Calculated properties

hexagonal LuSi2 (P6/mmm, #191) | r2SCAN+rVV10 | unit cell volume: 53.25 Å³ | number of formula units Z: 1 | volume per atom: 17.75 Å³
trigonal PdRu (P-3m1, #164) | r2SCAN+SOC | unit cell volume (Z = 4): 113.7 Å³
C10H16N2O8Pd (P1) | rVV10 | unit cell volume: 315.7 Å³ | number of atoms in the cell: 37
tetragonal CsLiCl2 (P-4m2, #115) | r2SCAN+rVV10 | unit cell volume: 215.8 Å³ | number of formula units Z: 2 | volume per atom: 26.98 Å³
γ-MoC | MACE-MPA-0 (machine-learned potential) | unit cell volume: 20.56 Å³ | number of atoms in the cell: 2
Heusler TiNi2Ga (Fm-3m, #225) | SevenNet-0 (machine-learned potential) | unit cell volume: 203.8 Å³ | number of formula units Z: 4 | volume per atom: 12.73 Å³
β-Sn3N4 | PBE | unit cell volume (Z = 2): 240.3 Å³
tetragonal HfTiRh6 (P4/mmm, #123) | BLYP | unit cell volume (8 atoms): 124.1 Å³
trigonal La2CI2 (P-3m1, #164) | vdW-DF-cx | unit cell volume (Z = 1): 155.1 Å³
rhombohedral Na2SnTeO6 (R-3, #148) | PET-OMat-S+D3(BJ) (machine-learned potential) | unit cell volume (hexagonal axes): 353.9 Å³ | number of atoms in the cell: 30
In2WO6 (P42/mnm) | PBE | unit cell volume (Z = 2): 229.5 Å³
RbScF2Cl2 (P4/mmm) | r2SCAN | unit cell volume (Z = 1): 139.9 Å³ | volume per atom: 23.32 Å³
BaSrHfTiO6 (F-43m) | PBE | unit cell volume: 541.9 Å³ | number of formula units Z: 4 | volume per atom: 13.55 Å³
tetragonal Y3CuZn2 (P4/mmm, #123) | PBEsol | unit cell volume: 127.3 Å³ | number of atoms in the cell: 6
monoclinic Te (C2, #5) | LDA | unit cell volume: 192.7 Å³ | number of atoms in the cell: 6
CoMnS2 (P63mc) | r2SCAN | unit cell volume (8 atoms): 157.0 Å³
tetragonal ThBe2Ge2 (P4/nmm, #129) | r2SCAN | unit cell volume (Z = 2): 163.7 Å³
rhombohedral Ta5Cr2 (R-3m, #166) | r2SCAN | unit cell volume (hexagonal axes, 21 atoms): 339.5 Å³
trigonal CuCdNiF6 (P-31c, #163) | PBE+U | unit cell volume (18 atoms): 235.3 Å³ | volume per atom: 13.07 Å³
monoclinic ErZrSbO5 (P21/c, #14) | r2SCAN | unit cell volume: 446.4 Å³ | number of atoms in the cell: 32
tetragonal HfTiO4 (I-4m2, #119) | LDA | unit cell volume: 147.6 Å³ | number of atoms in the cell: 12
rhombohedral Rh3PdPt3 (R-3, #148) | r2SCAN | unit cell volume (hexagonal axes, 42 atoms): 617.0 Å³ | volume per atom: 14.69 Å³
rhombohedral LiOsO3 (R32, #155) | r2SCAN | unit cell volume (hexagonal axes, Z = 6): 317.4 Å³
tetragonal Sr2OSe (P4/nmm, #129) | r2SCAN+rVV10 | unit cell volume (8 atoms): 195.5 Å³ | volume per atom: 24.44 Å³
trigonal CsInBiH (P3m1, #156) | r2SCAN+rVV10 | unit cell volume: 130.2 Å³ | number of atoms in the cell: 4
tetragonal Cs2CoCl4F2 (I4/mmm, #139) | HSE06 (remark: doubtful: the cell isn't fully relaxed) | unit cell volume (Z = 2): 502.6 Å³
trigonal NiCoS2 (P-3m1, #164) | MACE-MPA-0 (machine-learned potential) | unit cell volume: 52.31 Å³ | number of formula units Z: 1
monoclinic TaSi4Ge5 (Cm, #8) | PBE | unit cell volume (20 atoms): 460.4 Å³ | volume per atom: 23.02 Å³
Zr4CoAu (I422) | EAM (force field) | unit cell volume: 246.2 Å³ | number of atoms in the cell: 12
α-SrSiO3 | LDA | unit cell volume (60 atoms): 852.0 Å³
rock-salt CaS | AM05 | unit cell volume (8 atoms): 181.2 Å³
TaNbC (P21/m) | r2SCAN | unit cell volume: 83.76 Å³ | number of atoms in the cell: 6